(201)-oriented Ga1 P3 Sr3 surface (Cmce, orthorhombic), Sr termination above P, Sr, P, Ga, Sr, P and Sr, from the bulk band edges | hybrid DFT (HSE06) | conduction band minimum below the vacuum level: 2.16 eV
(11-20)-oriented dilithium peroxide surface (P-6m2, hexagonal), t_film = 7.8 Å | DFT (r2SCAN) | conduction band minimum below the vacuum level: 2.32 eV
(001)-oriented Cd1 Pb2 Te3 surface (Immm, orthorhombic), t_film = 13.2 Å | HISS | conduction band minimum below the vacuum level: 3.80 eV
(001)-oriented americium diiodide surface (P21/c, monoclinic), t_film = 7.6 Å | DFT (r2SCAN) | conduction band minimum below the vacuum level: 3.82 eV